Computed values

According to DFT-r2SCAN, Ni₅GeAs₂ in Immm has an As 4s electron count per atom (filled states) of 1.7, a normalized first moment of the occupied As 4s projected density of states about EF of -12.21 eV, an As 4p electron count per atom (filled states) of 3.7 and a normalized first moment of the occupied As 4p projected density of states about EF of -4.90 eV.